DFT results

Formula; Space group; System; Functional; Result
Al2MoSe4; R-3; -; PET-MAD, harmonic, on a structure that the potential relaxed and DFT didn't; "ZPE (MLIP) 36.0 meV atom⁻¹; S_vib (298 K, MLIP) 234.5 J/(mol K)"
ZnO3H4; P31c; -; a learned potential, harmonic, on a structure that the potential relaxed and DFT didn't; "ZPE (MLIP) 193.4 meV atom⁻¹; S_vib (298 K, MLIP) 117.6 J/(mol K)"
Ba15CaHf16O48; Cm; element: Ca; a learned potential, harmonic, on a structure that the potential relaxed and DFT didn't; "ZPE (MLIP) 53.4 meV atom⁻¹; S_vib (298 K, MLIP) 2032 J/(mol K); centroid of the Ca partial VDOS from a machine-learned force field (MLFF) 131 1/cm; MLIP-predicted per-axis RMS thermal displacement of Ca atoms at 298 K 0.140 Å"